Simulation summary

Crystal	Space group	Functional	Vzz at the Mo nucleus [×10²¹ V/m²]	Molybdenum electric field gradient (EFG) asymmetry parameter	Mo NQCC (absolute value) [MHz]	Highest nuclear quadrupole resonance frequency of molybdenum [MHz]	Vzz at the Co nucleus [×10²¹ V/m²]	Cobalt electric field gradient (EFG) asymmetry parameter
MoCoP2	P63/mmc	r²SCAN	-5.08	0.00	2.70	0.811	-0.21	0.00